First-principles data

Ba2MnFeO6 (P4/mmm) | MACE-MPA-0 (machine-learned potential) | cell volume V 130.3 Å³ | number of formula units Z 1 | volume per atom 13.03 Å³
InGaNAs (#156) | PET-MAD-S 1.6 (machine-learned potential) | cell volume V 75.81 Å³ | number of formula units Z 1
Sr2ZrRuO6 (#87) | GGA-PBEsol | cell volume V (20 atoms) 256.5 Å³
Sr3Cr2O8 (#166) | HSEsol | cell volume V (hexagonal axes) 522.6 Å³ | number of formula units Z 3 | volume per atom 13.40 Å³
LaScGe2O7 (C2) | SevenNet-0+D3(BJ) (machine-learned potential) | cell volume V 303.7 Å³ | number of formula units Z 2
TaNiGe (#62) | GGA-PBEsol | cell volume V (Z = 4) 165.9 Å³
Sr2LiAgIn4Sn2 (Amm2) | r²SCAN | cell volume V (20 atoms) 537.4 Å³
NaAgAlF6 (C2) | SOGGA | cell volume V (Z = 2) 239.4 Å³ | volume per atom 13.30 Å³